{"formula": "SnSiO4", "sg": "I4_1md", "xc": "SCAN", "direction-averaged hole mass m_h (harmonic mean) [mₑ]": 1.403}
{"formula": "Ca2ZnN2", "sg": "I4/mmm", "xc": "GGA-PBE", "direction-averaged hole mass m_h (harmonic mean) [mₑ]": 0.787}
{"formula": "NaCl-type CaS", "case": "+0.75% biaxial strain in the (001) plane", "xc": "GGA-PBE", "direction-averaged hole mass m_h (harmonic mean) [mₑ]": 0.506, "E_strained − E_unstrained [meV/atom]": 1.117, "mean in-plane normal stress in the tension-positive convention [GPa]": 0.991}
{"formula": "β-SiC", "case": "-2.4% biaxial strain in the (001) plane", "xc": "LDA", "remark": "doubtful", "direction-averaged hole mass m_h (harmonic mean) [mₑ]": 0.515, "measured": "unstrained SiC (3C, F-43m): hole mass = 0.45 m_e"}
{"formula": "LiPN2", "sg": "I-42d", "case": "+2% uniaxial strain along [100]", "xc": "AM05", "remark": "doubtful", "direction-averaged hole mass m_h (harmonic mean) [mₑ]": 1.159}
{"formula": "CdS", "sg": "Cmc2_1", "xc": "PBE+D3", "direction-averaged hole mass m_h (harmonic mean) [mₑ]": 0.350, "measured": "CdS (P63mc): hole mass = 0.8 m_e (300 K)"}
{"formula": "α-B6O", "case": "-2% biaxial strain in the (0001) plane", "xc": "GGA-PBEsol", "remark": "doubtful", "direction-averaged hole mass m_h (harmonic mean) [mₑ]": 0.552}
{"formula": "Ge2STe", "sg": "R3m", "case": "-0.75% biaxial strain in the (0001) plane", "xc": "LDA", "remark": "doubtful", "direction-averaged hole mass m_h (harmonic mean) [mₑ]": 0.107}
{"formula": "Zr3TiNi4Sn4", "sg": "P-43m", "xc": "GGA-PBEsol", "direction-averaged hole mass m_h (harmonic mean) [mₑ]": 0.694, "modulus of rigidity (Hill average) [GPa]": 77.61, "VRH Young's modulus [GPa]": 195.3, "highest Γ-point phonon frequency of the simulation cell [1/cm]": 244.7, "E_mix (ref. TiNiSn and ZrNiSn, both F-43m) [meV/atom]": 12.55, "ν_VRH": 0.259}
{"formula": "Ge2HfSiN4O2", "sg": "P1", "xc": "RPBE", "direction-averaged hole mass m_h (harmonic mean) [mₑ]": 3.828}
{"formula": "B4 MgS", "xc": "PBE+D3(BJ)", "direction-averaged hole mass m_h (harmonic mean) [mₑ]": 0.669}
{"formula": "Cs2AgSbCl6 double perovskite", "case": "+1.2% biaxial strain in the (111) plane", "xc": "GLLB-SC", "direction-averaged hole mass m_h (harmonic mean) [mₑ]": 0.472}
{"formula": "Na2TaNbO6", "sg": "P4/m", "xc": "GGA-PBE", "remark": "doubtful", "direction-averaged hole mass m_h (harmonic mean) [mₑ]": 1.661}
{"formula": "NaN3", "sg": "R-3m", "xc": "WC", "direction-averaged hole mass m_h (harmonic mean) [mₑ]": 2.259}
{"formula": "Na3As-type Na3Sb", "case": "-2% biaxial strain in the (0001) plane", "xc": "LDA", "direction-averaged hole mass m_h (harmonic mean) [mₑ]": 0.214, "E_strained − E_unstrained [meV/atom]": 4.854, "mean in-plane normal stress in the tension-positive convention [GPa]": -1.435}
{"formula": "Li2CN2", "sg": "I4/mmm", "case": "at 3 GPa", "xc": "rSCAN", "direction-averaged hole mass m_h (harmonic mean) [mₑ]": 1.092}
{"formula": "Ba2PI", "sg": "R-3m", "xc": "GLLB-SC", "direction-averaged hole mass m_h (harmonic mean) [mₑ]": 1.549}
{"formula": "BaSr2Al3Si3H3", "sg": "R3", "xc": "GGA-PBEsol", "direction-averaged hole mass m_h (harmonic mean) [mₑ]": 0.797, "modulus of rigidity (Hill average) [GPa]": 42.24, "VRH Young's modulus [GPa]": 100.6, "highest Γ-point phonon frequency of the simulation cell [1/cm]": 1205, "E_mix (ref. SrAlSiH and BaAlSiH, both P3m1) [meV/atom]": 3.020, "ν_VRH": 0.191}
{"formula": "K3PS2Se2", "sg": "Fmm2", "xc": "r²SCAN", "direction-averaged hole mass m_h (harmonic mean) [mₑ]": 1.263, "modulus of rigidity (Hill average) [GPa]": 7.84, "VRH Young's modulus [GPa]": 20.55}
{"formula": "InAl2P2N", "sg": "I-4m2", "xc": "LDA", "direction-averaged hole mass m_h (harmonic mean) [mₑ]": 0.198}
{"formula": "lime (CaO)", "case": "at 16 GPa", "xc": "r²SCAN", "direction-averaged hole mass m_h (harmonic mean) [mₑ]": 0.833}
{"formula": "α-GeTe", "sg": "R3m", "case": "-1% biaxial strain in the (0001) plane", "xc": "GGA-PBEsol", "remark": "doubtful: the gap is so narrow that the bands may be inverted", "direction-averaged hole mass m_h (harmonic mean) [mₑ]": 0.120, "measured": "GeTe (R3m): hole mass = 0.3 m_e (2e+20 carriers per cm³, density-of-states)"}
{"formula": "α-GaF3", "xc": "GGA-PBE", "remark": "doubtful", "direction-averaged hole mass m_h (harmonic mean) [mₑ]": 5.139}
{"formula": "AlBPSb", "sg": "P3m1", "case": "at 3 GPa", "xc": "GGA-PBEsol", "direction-averaged hole mass m_h (harmonic mean) [mₑ]": 0.287}
{"formula": "Cd2Zn2SeTe3", "sg": "Pmm2", "xc": "GGA-PBE", "direction-averaged hole mass m_h (harmonic mean) [mₑ]": 0.151}
{"formula": "In2Ga3P4As", "sg": "Imm2", "case": "+1.6% biaxial strain in the (010) plane, other dimensions held", "xc": "GGA-PBE", "direction-averaged hole mass m_h (harmonic mean) [mₑ]": 0.087, "E_strained − E_unstrained [meV/atom]": 5.608, "mean in-plane normal stress in the tension-positive convention [GPa]": 2.404}
{"formula": "zincblende BeSe", "case": "-2.25% biaxial strain in the (001) plane, other dimensions held", "xc": "GGA-PBE", "direction-averaged hole mass m_h (harmonic mean) [mₑ]": 0.350}
{"formula": "Li2TaNbO6", "sg": "R3", "case": "+2.4% biaxial strain in the (0001) plane", "xc": "GGA-PBE", "remark": "doubtful", "direction-averaged hole mass m_h (harmonic mean) [mₑ]": 2.117}
{"formula": "MgAl2O4 spinel", "sg": "Fd-3m", "case": "-1.5% biaxial strain in the (001) plane", "xc": "GGA-PBEsol", "remark": "doubtful", "direction-averaged hole mass m_h (harmonic mean) [mₑ]": 2.206}
{"formula": "NaLi5Sb2", "sg": "P3m1", "xc": "mBJ", "direction-averaged hole mass m_h (harmonic mean) [mₑ]": 0.543}
{"formula": "ScAlN2", "sg": "P3m1", "case": "-4.5% biaxial strain in the (0001) plane", "xc": "LDA", "direction-averaged hole mass m_h (harmonic mean) [mₑ]": 1.539}
{"formula": "rocksalt SrTe", "case": "+1.6% biaxial strain in the (001) plane, other dimensions held", "xc": "LDA (VWN)", "direction-averaged hole mass m_h (harmonic mean) [mₑ]": 0.330}